First-principles data

Formula & Space group & Theory & Isochoric heat capacity (50 K) [J/(mol K)] & Isochoric heat capacity (100 K) [J/(mol K)] & Isochoric heat capacity (200 K) [J/(mol K)] & Isochoric heat capacity (298 K) [J/(mol K)] & Isochoric heat capacity (600 K) [J/(mol K)] & Isochoric heat capacity (1000 K) [J/(mol K)] & lab value \\
\hline
B33 NiHf & Cmcm & r2SCAN meta-GGA & 16.6 & 34.6 & 45.2 & 47.6 & 49.4 & 49.6 & - \\
BeNi & Pm-3m & r2SCAN meta-GGA & 3.2 & 13.8 & 30.0 & 38.6 & 46.6 & 48.6 & - \\
Cs3Mo4O16P3 & P1 & r2SCAN+U & 125 & 221 & 367 & 460 & 580 & 621 & - \\
BaNi3V2O10H2 & R-3m & r2SCAN+U & 58 & 137 & 247 & 310 & 389 & 418 & - \\
CuMgCoF6 & C2/c & r2SCAN+U & 26.1 & 81.9 & 157.5 & 188.1 & 214.2 & 220.5 & - \\
ScYLa2O6 & P21/c & r2SCAN meta-GGA & 38 & 95 & 172 & 207 & 237 & 245 & - \\
NbGe2 & P6222 & r2SCAN meta-GGA & 15.3 & 44.7 & 64.8 & 70.2 & 73.5 & 74.4 & - \\
Mo2AlNaO8 & C2/c & r2SCAN meta-GGA & 41 & 100 & 176 & 217 & 270 & 287 & - \\
double perovskite UCoSr2O6 & - & r2SCAN+U & 42 & 106 & 178 & 209 & 238 & 245 & - \\
Mg2BN2Br & C2/c & r2SCAN meta-GGA & 22.8 & 51.0 & 88.2 & 108.6 & 132.0 & 141.6 & - \\
Pt3Ge2 & Pnma & r2SCAN meta-GGA & 53.0 & 93.0 & 115.0 & 120.0 & 123.5 & 124.5 & - \\
HfBaSe3 & P-1 & r2SCAN+rVV10 & 62.0 & 97.5 & 116.5 & 121.0 & 123.5 & 124.5 & - \\
RbDy(SO4)2 & Pnna & r2SCAN meta-GGA & 47 & 101 & 161 & 198 & 258 & 282 & - \\
Pb2KCl5 & P21/c & r2SCAN+rVV10 & 95.2 & 156.0 & 186.4 & 193.6 & 198.4 & 199.2 & - \\
antifluorite Rb2Se & Fm-3m & r2SCAN+rVV10 & 49.8 & 66.9 & 72.6 & 73.8 & 74.7 & 74.7 & heat capacity = 74.7 J/(mol K) (powder, 298.15 K, from fit to data at 310-800 K, differential scanning calorimetry) \\
RhTaGe & F-43m & r2SCAN meta-GGA & 16.2 & 44.4 & 64.8 & 69.9 & 73.5 & 74.4 & - \\
CuLaBaSe2S & Cmcm & r2SCAN+rVV10 & 62.4 & 110.4 & 137.4 & 144.0 & 148.2 & 149.4 & - \\
PtIn6Ge2O9 & Fm-3m & r2SCAN meta-GGA & 83 & 193 & 311 & 367 & 423 & 439 & - \\
BaMnBiF & P4/nmm & r2SCAN+rVV10 & 40.8 & 72.4 & 90.8 & 95.6 & 98.8 & 99.2 & - \\
CsPr2Ag3Te5 & Cmcm & r2SCAN+rVV10 & 165 & 236 & 264 & 270 & 273 & 274 & - \\
MgK6Br8 & Fm-3m & r2SCAN+rVV10 & 195 & 306 & 354 & 364 & 372 & 374 & - \\
cotunnite-type SrH2 & - & r2SCAN meta-GGA & 11.4 & 20.1 & 30.0 & 41.4 & 61.5 & 69.3 & heat capacity = 9.61 cal/(mol K) (298.15 K) \\
AlReGe & I4mm & r2SCAN meta-GGA & 11.1 & 35.7 & 59.4 & 66.9 & 72.6 & 74.1 & - \\
Bi2PrO4I & P4/mmm & r2SCAN meta-GGA & 56.8 & 100.8 & 152.0 & 173.6 & 192.0 & 196.8 & - \\